Simulation summary

trigonal Te [P3121] by r2SCAN+D3(BJ)-ATM → unit-cell volume 104.1 Å³, number of atoms in the cell 3, volume per atom 34.70 Å³
orthorhombic Sn2SiGeO8 [No. 71] by GGA-PBE → unit cell volume 256.3 Å³, number of atoms in the cell 24
monoclinic Pd3Pt5B4 [No. 8] by r2SCAN+SOC → volume of the unit cell (24 atoms) 310.6 Å³
monoclinic NiAlO2 [No. 12] by HSE → unit cell volume 158.2 Å³, number of atoms in the cell 16
CrB-type YSi by revPBE+D3 → conventional cell volume (8 atoms) 165.7 Å³
trigonal LiSrPd2As2 [No. 164] by r²SCAN → unit cell volume 114.4 Å³, number of atoms in the cell 6, volume per atom 19.07 Å³
orthorhombic GdMn2Co9Ni [No. 44] by PBE+U → unit cell volume (Z = 2) 327.6 Å³
orthorhombic Ni2W3 [No. 71] by GGA-PBEsol → unit cell volume (Z = 2) 136.7 Å³